formula, theory, B/G, speed of longitudinal sound waves [km s⁻¹], shear wave velocity [km s⁻¹], mean sound velocity vm [km s⁻¹], Debye temperature TD [K], minimum lattice contribution to the thermal conductivity [W/m·K]
rock salt TbN, r2SCAN, 1.33, 5.98, 3.67, 4.05, 489, 1.2